First-principles data

NiAs-type CuSn by r2SCAN meta-GGA -> total e–ph coupling constant 0.35, Σλ_ν/λ for the three lowest phonon branches (ν = 1–3) 46 %, Tc 0.00 K, Tc^aniso 0.10 K, phonon-enhanced Sommerfeld coefficient 2.0 mJ/(K² mol of formula units), total DOS at the Fermi level (both spins) 0.31 per eV per atom [experiment: CuSn (amorphous, metallic glass): superconducting temperature 3.01 K]
BaIr2In9 (space group P6/mmm, hexagonal) by PBEsol + SOC -> total e–ph coupling constant 0.21, Σλ_ν/λ for the three lowest phonon branches (ν = 1–3) 23 %, Tc 0.00 K, Tc^aniso 0.00 K, phonon-enhanced Sommerfeld coefficient 5.5 mJ/(K² mol of formula units), total DOS at the Fermi level (both spins) 0.16 per eV per atom
Nb2BN (space group Cmcm) by r2SCAN meta-GGA -> total e–ph coupling constant 0.58, Σλ_ν/λ for the three lowest phonon branches (ν = 1–3) 42 %, Tc 3.4 K, Tc^aniso 11 K, critical temperature Tc estimated with McMillan's equation 4.0 K, Allen-Dynes superconducting critical temperature 4.1 K
BaCu2Ga (space group R-3m) by r2SCAN meta-GGA -> total e–ph coupling constant 0.53, Σλ_ν/λ for the three lowest phonon branches (ν = 1–3) 68 %, Tc 0.87 K, Tc^aniso 0.98 K, critical temperature Tc estimated with McMillan's equation 0.98 K, Allen-Dynes superconducting critical temperature 1.0 K
Nb3B3C (space group Cmcm, orthorhombic) by r2SCAN meta-GGA -> total e–ph coupling constant 0.54, Σλ_ν/λ for the three lowest phonon branches (ν = 1–3) 42 %, Tc 2.7 K, Tc^aniso 7.2 K, critical temperature Tc estimated with McMillan's equation 3.2 K, Allen-Dynes superconducting critical temperature 3.3 K
La2Ni4GeP3 (space group P-4m2, tetragonal) by r2SCAN meta-GGA -> total e–ph coupling constant 0.61, Σλ_ν/λ for the three lowest phonon branches (ν = 1–3) 37 %, Tc 2.5 K, Tc^aniso 4.2 K, critical temperature Tc estimated with McMillan's equation 2.8 K, Allen-Dynes superconducting critical temperature 2.9 K
C15 Laves phase BaPd2 (space group Fd-3m) by r2SCAN meta-GGA -> total e–ph coupling constant 0.13, Σλ_ν/λ for the three lowest phonon branches (ν = 1–3) 37 %, Tc 0.00 K, Tc^aniso 0.00 K, phonon-enhanced Sommerfeld coefficient 1.6 mJ/(K² mol of formula units), total DOS at the Fermi level (both spins) 0.20 per eV per atom
YPd2Si (space group Pnma, orthorhombic) by r2SCAN meta-GGA -> total e–ph coupling constant 0.34, Σλ_ν/λ for the three lowest phonon branches (ν = 1–3) 18 %, Tc 0.00 K, Tc^aniso 0.00 K, phonon-enhanced Sommerfeld coefficient 4.3 mJ/(K² mol of formula units), total DOS at the Fermi level (both spins) 0.35 per eV per atom
SrPt2Si (space group P6222, hexagonal) by r2SCAN meta-GGA -> total e–ph coupling constant 0.44, Σλ_ν/λ for the three lowest phonon branches (ν = 1–3) 21 %, Tc 0.39 K, Tc^aniso 0.45 K, critical temperature Tc estimated with McMillan's equation 0.49 K, Allen-Dynes superconducting critical temperature 0.50 K
LaCuIn (space group P-62m) by r2SCAN meta-GGA -> total e–ph coupling constant 0.37, Σλ_ν/λ for the three lowest phonon branches (ν = 1–3) 30 %, Tc 0.00 K, Tc^aniso 0.11 K, phonon-enhanced Sommerfeld coefficient 5.0 mJ/(K² mol of formula units), total DOS at the Fermi level (both spins) 0.52 per eV per atom
Nb3Ni2Si (space group Fd-3m) by r2SCAN meta-GGA -> total e–ph coupling constant 0.68, Σλ_ν/λ for the three lowest phonon branches (ν = 1–3) 19 %, Tc 3.7 K, Tc^aniso 4.0 K, critical temperature Tc estimated with McMillan's equation 4.1 K, Allen-Dynes superconducting critical temperature 4.2 K
Sr2PdPt2 (space group Immm, orthorhombic) by PBEsol + SOC -> total e–ph coupling constant 0.21, Σλ_ν/λ for the three lowest phonon branches (ν = 1–3) 36 %, Tc 0.00 K, Tc^aniso 0.00 K, phonon-enhanced Sommerfeld coefficient 5.4 mJ/(K² mol of formula units), total DOS at the Fermi level (both spins) 0.38 per eV per atom
HfRuIrIn (space group F-43m, cubic) by r2SCAN meta-GGA -> total e–ph coupling constant 0.03, Σλ_ν/λ for the three lowest phonon branches (ν = 1–3) 32 %, Tc 0.00 K, Tc^aniso 0.00 K, phonon-enhanced Sommerfeld coefficient 1.0 mJ/(K² mol of formula units), total DOS at the Fermi level (both spins) 0.10 per eV per atom
Fe3Al (space group Immm, orthorhombic) by DFT (PBEsol) -> electron-phonon mass enhancement parameter λ of minority-spin carriers 0.74, minority-spin transport electron-phonon coupling constant 0.74
CaMg2Zn9 (space group R-3m, rhombohedral) by r2SCAN meta-GGA -> total e–ph coupling constant 0.36, Σλ_ν/λ for the three lowest phonon branches (ν = 1–3) 16 %, Tc 0.11 K, Tc^aniso 0.11 K, critical temperature Tc estimated with McMillan's equation 0.13 K, Allen-Dynes superconducting critical temperature 0.13 K
La2Rh2In (space group P4/mbm, tetragonal) by r2SCAN meta-GGA -> total e–ph coupling constant 0.96, Σλ_ν/λ for the three lowest phonon branches (ν = 1–3) 23 %, Tc 4.9 K, Tc^aniso 4.9 K, critical temperature Tc estimated with McMillan's equation 5.0 K, Allen-Dynes superconducting critical temperature 5.2 K
LaRh2Ge2 (space group I4/mmm, tetragonal) by r2SCAN meta-GGA -> total e–ph coupling constant 0.30, Σλ_ν/λ for the three lowest phonon branches (ν = 1–3) 32 %, Tc 0.00 K, Tc^aniso 0.00 K, phonon-enhanced Sommerfeld coefficient 6.6 mJ/(K² mol of formula units), total DOS at the Fermi level (both spins) 0.43 per eV per atom
CsCl-type YRh by r2SCAN meta-GGA -> total e–ph coupling constant 0.10, Σλ_ν/λ for the three lowest phonon branches (ν = 1–3) 64 %, Tc 0.00 K, Tc^aniso 0.00 K, phonon-enhanced Sommerfeld coefficient 2.4 mJ/(K² mol of formula units), total DOS at the Fermi level (both spins) 0.46 per eV per atom
HfGa2 (space group I41/amd, tetragonal) by r2SCAN meta-GGA -> total e–ph coupling constant 0.35, Σλ_ν/λ for the three lowest phonon branches (ν = 1–3) 16 %, Tc 0.00 K, Tc^aniso 0.00 K, phonon-enhanced Sommerfeld coefficient 2.8 mJ/(K² mol of formula units), total DOS at the Fermi level (both spins) 0.30 per eV per atom
ullmannite-type NiSbSe by PBEsol + SOC -> total e–ph coupling constant 0.26, Σλ_ν/λ for the three lowest phonon branches (ν = 1–3) 12 %, Tc 0.00 K, Tc^aniso 0.00 K, phonon-enhanced Sommerfeld coefficient 4.4 mJ/(K² mol of formula units), total DOS at the Fermi level (both spins) 0.49 per eV per atom
Re3N (space group P-6m2) by PBEsol + SOC -> total e–ph coupling constant 0.46, Σλ_ν/λ for the three lowest phonon branches (ν = 1–3) 33 %, Tc 1.2 K, Tc^aniso 1.4 K, critical temperature Tc estimated with McMillan's equation 1.4 K, Allen-Dynes superconducting critical temperature 1.4 K
HfAg (space group P4/nmm) by r2SCAN meta-GGA -> total e–ph coupling constant 0.27, Σλ_ν/λ for the three lowest phonon branches (ν = 1–3) 47 %, Tc 0.00 K, Tc^aniso 0.00 K, phonon-enhanced Sommerfeld coefficient 3.2 mJ/(K² mol of formula units), total DOS at the Fermi level (both spins) 0.53 per eV per atom
ThNi2B2C (space group I4/mmm, tetragonal) by r2SCAN meta-GGA -> total e–ph coupling constant 0.78, Σλ_ν/λ for the three lowest phonon branches (ν = 1–3) 36 %, Tc 7.4 K, Tc^aniso 11 K, critical temperature Tc estimated with McMillan's equation 8.5 K, Allen-Dynes superconducting critical temperature 8.9 K [experiment: superconducting temperature 8 K (LuNi2B2C type)]
CsC8 (space group P6/mmm, hexagonal) by r2SCAN meta-GGA -> total e–ph coupling constant 0.38, Σλ_ν/λ for the three lowest phonon branches (ν = 1–3) 30 %, Tc 0.22 K, Tc^aniso 0.35 K, critical temperature Tc estimated with McMillan's equation 0.55 K, Allen-Dynes superconducting critical temperature 0.56 K